Simulation summary

At the r²SCAN level, AcBrO8Re2 [C2/m, no. 12] shows a nearest neighbours (Re–O) of 1.70 Å, a nearest neighbours (Ac–O) of 2.59 Å and a nearest neighbours (Ac–Br) of 3.08 Å.

At the r2SCAN+rVV10 level, ErRb3S6Sm2 [C2/m, no. 12] shows a nearest neighbours (Er–S) of 2.75 Å, a nearest neighbours (Sm–S) of 2.81 Å and a nearest neighbours (Rb–S) of 3.29 Å.